DFT results

formula; symmetry; method; result
Sc2Co4MgZn; Amm2; HSE; "cell volume 215.5 Å³; number of atoms in the cell 16"
monoclinic In2Al5P2Sb5; #8; PET-OMat-S (machine-learned potential); cell volume (Z = 2) 802.3 Å³
orthorhombic Nb5Ga13; #65; PET-OMAD-S (machine-learned potential); "cell volume 563.7 Å³; number of formula units Z 2"
orthorhombic Ca2ZnSeS2; #36; HSE; "cell volume 632.9 Å³; number of formula units Z 4"
triclinic BPH3F5; #1; r²SCAN+D4; "cell volume 106.6 Å³; number of atoms in the cell 10"
monoclinic MnCo2Bi3S6; #12; GGA-PBEsol; "cell volume (Z = 2) 469.3 Å³; volume per atom 19.56 Å³"
rhombohedral Ga5Al3As8; #160; PET-OMAD-S (machine-learned potential); "cell volume (hexagonal axes, 48 atoms) 1094 Å³; volume per atom 22.79 Å³"
trigonal RbTlZn2Sb2; #164; GGA-PBEsol; "cell volume 181.4 Å³; number of atoms in the cell 6"
orthorhombic Al6P5As; #21; GFN1-xTB (tight binding); "cell volume 514.8 Å³; number of atoms in the cell 24"
rhombohedral In3Al2N2Sb3; #160; GGA-PBEsol; "cell volume (hexagonal axes) 718.9 Å³; number of formula units Z 3; volume per atom 23.96 Å³"
Au2Cu2In3Sn; Pmm2; GGA-PBE; "cell volume 162.4 Å³; number of formula units Z 1"
Mg4Te3Se; P-43m; LDA; "cell volume 242.6 Å³; number of formula units Z 1"